| Crystal | Space group | Case | measured | Theory | Remark | Result |
|---|---|---|---|---|---|---|
| TiFeIrSn | F-43m | - | - | DFT (r2SCAN) | - | interband ε2 (0.5 eV) 47; interband ε2 (0.75 eV) 27; interband ε2 (1 eV) 18; interband ε2 (1.25 eV) 22; interband ε2 (1.5 eV) 23; interband ε2 (2 eV) 19 |
| Al2PdSr2 | #15 | - | - | DFT (r2SCAN) | - | permittivity at 633 nm (ε1) -3.9; permittivity at 633 nm (ε2) 16 |
| SZn2Zr4 | #12 | - | - | vdW-DF3-opt2 | doubtful: it includes the strain energy of another functional's geometry | energy of formation -0.7 eV/atom |
| BaO10Pa4 | #139 | - | - | DFT (r2SCAN) | - | absorption of a small sphere in water (400 to 700 nm) 1.3 μm²/μm³; absorption of a small sphere in water (700 to 1350 nm) 12 μm²/μm³ |
| wurtzite AlN | P63mc | - | bulk modulus 201 GPa | DFT-PBEsol | - | bulk modulus 201 GPa |
| F7K3N2O6Sb2 | #12 | electrons as charge carriers | - | HSE06 with spin–orbit coupling | - | Seebeck coefficient at 900 K (doping 1e+18 per cm³) -736 μV/K; Seebeck coefficient at 900 K (doping 1e+19 per cm³) -538 μV/K; Seebeck coefficient at 900 K (doping 1e+20 per cm³) -338 μV/K; Seebeck coefficient at 900 K (doping 1e+21 per cm³) -127 μV/K |
| Mg6NPAs2 | Fm-3m | - | - | DFT-PBEsol | - | mean electron mass 0.06 m_e |
| EuGe2-type calcium disilicide | - | - | - | DFT (r2SCAN) | - | elastic constant C33 77.82 GPa; elastic constant C44 44.01 GPa; highest zone-centre vibration of the computed cell 439.2 cm⁻¹; Poisson's ratio (Hill average) 0.248; longitudinal speed of sound in a polycrystal 6.899 km/s; transverse speed of sound in a polycrystal 3.995 km/s |